Simulation summary

NbZrCN (space group P4/mmm) / rev-vdW-DF2 / volume of the unit cell 47.31 Å³ / number of formula units Z 1 / volume per atom 11.83 Å³